With r2SCAN meta-GGA, we obtain for cubic double perovskite Sr<sub>2</sub>YIrO<sub>6</sub> a mean atomic volume of 14.0 Å3/atom.
Calculations on Cs2PuO2Cl4 (C2/m) with r²SCAN+rVV10 yield an E above hull of 0.0 meV atom⁻¹, a cohesive energy E<sub>c</sub> of 4.18 eV atom⁻¹, a density of 4.47 g/cm^3 and a spin-orbit-corrected formation energy per atom of -2.415 eV atom⁻¹.
With r2SCAN meta-GGA, we obtain for Na<sub>3</sub>Sr<sub>2</sub>TaO<sub>6</sub> (#12) a Ta quadrupolar coupling constant C<sub>Q</sub> (absolute value) of 272 MHz and a position of the highest-frequency peak in the tantalum NQR spectrum of 57.9 MHz.
With r2SCAN meta-GGA, we obtain for Ba<sub>2</sub>Sn<sub>2</sub>Ge (#12) a Ba 5d partial density of states at the Fermi level per eV per Ba atom of 0.45, a Sn 5s partial density of states at the Fermi level per eV per Sn atom of 0.031, a Sn 5p partial density of states at the Fermi level per eV per Sn atom of 0.36, a Ge 4s partial density of states at the Fermi level per eV per Ge atom of 0.12 and a Ge 4p partial density of states at the Fermi level per eV per Ge atom of 0.13.
With r²SCAN+D3(BJ)-ATM+SOC, we obtain for Sr<sub>La</sub> (13-fold site) in Mg<sub>3</sub>La<sub>4</sub>Y (#123) (1 in 16) a density of states N(E) averaged over approximately E<sub>F</sub> ± 0.4 eV of 1.151 states/eV per atom.
Calculations on ScZrZn (#107) with r2SCAN meta-GGA yield a ⟨V<sub>Bader</sub>⟩(Sc) of 13.4 Å3, a ⟨V<sub>Bader</sub>⟩(Zr) of 24.1 Å3 and a ⟨V<sub>Bader</sub>⟩(Zn) of 23.4 Å3.
Calculations on mobile holes (h⁺) in DyBi<sub>2</sub>O<sub>4</sub>I (#123) with HSE06 hybrid DFT yield a S (900 K, doping 1e+18 cm⁻³) of 723 μV/K, a S (900 K, doping 1e+19 cm⁻³) of 524 μV/K, a S (900 K, doping 1e+20 cm⁻³) of 328 μV/K and a S (900 K, doping 1e+21 cm⁻³) of 149 μV/K.
With r2SCAN meta-GGA, we obtain for Cu<sub>5</sub>Au (#189) a mean atomic volume of 12.6 Å3/atom.